DFT results

## C5H6O2S3Se in P21/c
r2SCAN+rVV10 results
electron density of states mass: 3.7 m_e
effective density of conduction states at 300 K: 1.8e+20 per cm³
distance to the next conduction band: 0.03 eV
hole mass: 24 m_e
hole density of states mass: 18 m_e
effective density of valence states at 300 K: 1.9e+21 per cm³

## Ce3ThO8 in Pm-3m
DFT-r2SCAN results
electron density of states mass: 28 m_e
effective density of conduction states at 300 K: 3.8e+21 per cm³
distance to the next conduction band: 0.00 eV
hole mass: 1.3 m_e
hole density of states mass: 2.7 m_e
effective density of valence states at 300 K: 1.1e+20 per cm³

## YNbO₂(TeO₃)₂ in Cmce
DFT-r2SCAN results
electron density of states mass: 6.8 m_e
effective density of conduction states at 300 K: 4.5e+20 per cm³
distance to the next conduction band: 0.00 eV
hole mass: 2.0 m_e
hole density of states mass: 2.7 m_e
effective density of valence states at 300 K: 1.1e+20 per cm³

## Sr2LaPaP4 in P2/m
r2SCAN+rVV10 results
electron density of states mass: 0.54 m_e
effective density of conduction states at 300 K: 1e+19 per cm³
distance to the next conduction band: 0.05 eV
hole mass: 0.53 m_e
hole density of states mass: 0.61 m_e
effective density of valence states at 300 K: 1.2e+19 per cm³

## Rb₃PuNb₂O₈ in P-3m1
DFT-r2SCAN results
electron density of states mass: 5.4 m_e
effective density of conduction states at 300 K: 3.1e+20 per cm³
distance to the next conduction band of its spin: 0.00 eV
distance to the conduction bottom of the other spin: 0.87 eV
hole density of states mass: 23 m_e
effective density of valence states at 300 K: 2.8e+21 per cm³

## hexagonal potassium bismuthide in P6₃cm
r2SCAN+rVV10 results
electron density of states mass: 0.11 m_e
effective density of conduction states at 300 K: 9.2e+17 per cm³
distance to the next conduction band: 1.39 eV
hole mass: 7.1 m_e
hole density of states mass: 25 m_e
effective density of valence states at 300 K: 3.1e+21 per cm³

## Na2AgPSe4 in I-4
r2SCAN+rVV10 results
electron density of states mass: 1.1 m_e
effective density of conduction states at 300 K: 3e+19 per cm³
distance to the next conduction band: 1.61 eV
hole mass: 1.1 m_e
hole density of states mass: 1.2 m_e
effective density of valence states at 300 K: 3.4e+19 per cm³

## Rb₂NaBP₂ in C2/m
r2SCAN+rVV10 results
electron density of states mass: 1.8 m_e
effective density of conduction states at 300 K: 5.9e+19 per cm³
distance to the next conduction band: 0.32 eV
hole mass: 2.3 m_e
hole density of states mass: 2.9 m_e
effective density of valence states at 300 K: 1.2e+20 per cm³

## RbLa2CuS4 in Cmcm
r2SCAN+rVV10 results
electron density of states mass: 0.97 m_e
effective density of conduction states at 300 K: 2.4e+19 per cm³
distance to the next conduction band: 0.00 eV
hole mass: 3.1 m_e
hole density of states mass: 5.5 m_e
effective density of valence states at 300 K: 3.3e+20 per cm³

## PbMnSn₂Cl₈ in P-1
r2SCAN+U+rVV10 results
electron density of states mass: 3.6 m_e
effective density of conduction states at 300 K: 1.7e+20 per cm³
distance to the next conduction band of its spin: 0.01 eV
hole mass: 1.8 m_e
hole density of states mass: 2.5 m_e
effective density of valence states at 300 K: 9.9e+19 per cm³

## Pb₂BrF₃ in C2/m
DFT-r2SCAN results
electron density of states mass: 0.71 m_e
effective density of conduction states at 300 K: 1.5e+19 per cm³
distance to the next conduction band: 0.52 eV
hole mass: 4.6 m_e
hole density of states mass: 7.5 m_e
effective density of valence states at 300 K: 5.2e+20 per cm³

## C14H23NOSi in P-1
r2SCAN+rVV10 results
electron density of states mass: 1.1 m_e
effective density of conduction states at 300 K: 2.8e+19 per cm³
distance to the next conduction band: 0.23 eV
hole mass: 2.9 m_e
hole density of states mass: 3.4 m_e
effective density of valence states at 300 K: 1.6e+20 per cm³

## C₁₁H₁₆N₂O₅S in P-1
r2SCAN+rVV10 results
electron density of states mass: 8.6 m_e
effective density of conduction states at 300 K: 6.3e+20 per cm³
distance to the next conduction band: 0.05 eV
hole mass: 19 m_e
hole density of states mass: 12 m_e
effective density of valence states at 300 K: 1e+21 per cm³

## RbSnAs in P3m1
r2SCAN+rVV10 results
electron density of states mass: 0.12 m_e
effective density of conduction states at 300 K: 1e+18 per cm³
distance to the next conduction band: 2.02 eV
hole mass: 0.38 m_e
hole density of states mass: 1.2 m_e
effective density of valence states at 300 K: 3.1e+19 per cm³

## C₁₈H₁₃BrSe in P-1
r2SCAN+rVV10 results
electron density of states mass: 11 m_e
effective density of conduction states at 300 K: 9.1e+20 per cm³
distance to the next conduction band: 0.00 eV
hole mass: 20 m_e
hole density of states mass: 13 m_e
effective density of valence states at 300 K: 1.2e+21 per cm³

## Na₂BaTiSe₄ in I-42m
r2SCAN+rVV10 results
electron density of states mass: 1.8 m_e
effective density of conduction states at 300 K: 6e+19 per cm³
distance to the next conduction band: 0.10 eV
hole mass: 1.1 m_e
hole density of states mass: 0.98 m_e
effective density of valence states at 300 K: 2.4e+19 per cm³

## nickel hexafluorosilicate in P-31c
r2SCAN+U results
electron density of states mass: 41 m_e
effective density of conduction states at 300 K: 6.5e+21 per cm³
distance to the next conduction band of its spin: 0.00 eV
hole mass: 32 m_e
hole density of states mass: 38 m_e
effective density of valence states at 300 K: 6e+21 per cm³

## LaCuMgS₃ in P2₁/m
DFT-r2SCAN results
electron density of states mass: 0.66 m_e
effective density of conduction states at 300 K: 1.3e+19 per cm³
distance to the next conduction band: 0.36 eV
hole mass: 1.7 m_e
hole density of states mass: 3.6 m_e
effective density of valence states at 300 K: 1.7e+20 per cm³

## NaTlCaO3 in P21/m
DFT-r2SCAN results
electron density of states mass: 0.33 m_e
effective density of conduction states at 300 K: 4.7e+18 per cm³
distance to the next conduction band: 1.60 eV
hole mass: 1.9 m_e
hole density of states mass: 2.2 m_e
effective density of valence states at 300 K: 7.9e+19 per cm³

## GaGeBr5 in Cc
r2SCAN+rVV10 results
electron density of states mass: 2.1 m_e
effective density of conduction states at 300 K: 7.6e+19 per cm³
distance to the next conduction band: 0.31 eV
hole mass: 1.0 m_e
hole density of states mass: 1.5 m_e
effective density of valence states at 300 K: 4.5e+19 per cm³

## C₆H₁₀CuN₂O₆S in P-1
r2SCAN+rVV10 results
electron density of states mass: 11 m_e
effective density of conduction states at 300 K: 9e+20 per cm³
distance to the next conduction band of its spin: 2.45 eV
hole density of states mass: 21 m_e
effective density of valence states at 300 K: 2.4e+21 per cm³
distance to the next valence band of its spin: 0.35 eV

## Na₂MoF₈ in P1
DFT-r2SCAN results
electron density of states mass: 9.6 m_e
effective density of conduction states at 300 K: 7.5e+20 per cm³
distance to the next conduction band: 1.77 eV
hole density of states mass: 32 m_e
effective density of valence states at 300 K: 4.6e+21 per cm³
distance to the next valence band: 0.09 eV

## BaSi₇P₁₀ in P1
DFT-r2SCAN results
electron density of states mass: 0.53 m_e
effective density of conduction states at 300 K: 9.6e+18 per cm³
distance to the next conduction band: 0.30 eV
hole mass: 1.3 m_e
hole density of states mass: 2.5 m_e
effective density of valence states at 300 K: 1e+20 per cm³

## K₃Ce₂HoS₆ in C2/m
r2SCAN+rVV10 results
electron density of states mass: 1.9 m_e
effective density of conduction states at 300 K: 6.7e+19 per cm³
distance to the next conduction band of its spin: 0.07 eV
hole density of states mass: 32 m_e
effective density of valence states at 300 K: 4.5e+21 per cm³
distance to the next valence band of its spin: 0.00 eV

## InSbS₄ in Imma
DFT-r2SCAN results
electron density of states mass: 0.52 m_e
effective density of conduction states at 300 K: 9.5e+18 per cm³
distance to the next conduction band: 0.24 eV
hole mass: 1.0 m_e
hole density of states mass: 3.8 m_e
effective density of valence states at 300 K: 1.9e+20 per cm³

## AgCoIO₆ in C2
DFT-r2SCAN results
electron density of states mass: 2.9 m_e
effective density of conduction states at 300 K: 1.3e+20 per cm³
distance to the next conduction band of its spin: 0.11 eV
hole mass: 5.4 m_e
hole density of states mass: 5.8 m_e
effective density of valence states at 300 K: 3.5e+20 per cm³

## MgNiAl₄O₈ in R3m
r2SCAN+U results
electron density of states mass: 0.40 m_e
effective density of conduction states at 300 K: 6.3e+18 per cm³
distance to the next conduction band of its spin: 0.37 eV
hole mass: 9.8 m_e
hole density of states mass: 22 m_e
effective density of valence states at 300 K: 2.6e+21 per cm³

## Tl2TiW3O12 in C2
DFT-r2SCAN results
electron density of states mass: 6.3 m_e
effective density of conduction states at 300 K: 4e+20 per cm³
distance to the next conduction band: 0.09 eV
hole mass: 4.1 m_e
hole density of states mass: 9.0 m_e
effective density of valence states at 300 K: 6.8e+20 per cm³

## C₅H₆AgNO₃ in P2₁
r2SCAN+rVV10 results
electron density of states mass: 2.7 m_e
effective density of conduction states at 300 K: 1.1e+20 per cm³
distance to the next conduction band: 0.00 eV
hole mass: 13 m_e
hole density of states mass: 11 m_e
effective density of valence states at 300 K: 9.3e+20 per cm³

## Sr₂AgBr₅ in C2/c
r2SCAN+rVV10 results
electron density of states mass: 0.36 m_e
effective density of conduction states at 300 K: 5.3e+18 per cm³
distance to the next conduction band: 1.64 eV
hole mass: 1.0 m_e
hole density of states mass: 1.6 m_e
effective density of valence states at 300 K: 5.2e+19 per cm³

## TiRuIrAl in F-43m
DFT-r2SCAN results
electron density of states mass: 1.2 m_e
effective density of conduction states at 300 K: 3.4e+19 per cm³
distance to the next conduction band: 0.08 eV
hole mass: 0.23 m_e
hole density of states mass: 0.64 m_e
effective density of valence states at 300 K: 1.3e+19 per cm³

## Sr₁₀Al₂ClF₂₅ in Fd-3m
DFT-r2SCAN results
electron density of states mass: 0.51 m_e
effective density of conduction states at 300 K: 9e+18 per cm³
distance to the next conduction band: 1.17 eV
hole density of states mass: 39 m_e
effective density of valence states at 300 K: 6.1e+21 per cm³
distance to the next valence band: 0.00 eV